Formula; Symmetry; Theory; Remark; Pockels coefficient r13 [pm/V]; Pockels coefficient r33 [pm/V]; Pockels coefficient r51 [pm/V]
Sr2Ag2TeSeF2; P4mm; r2SCAN; signs depend on the cell's orientation; -0.76; 0.31; 0.00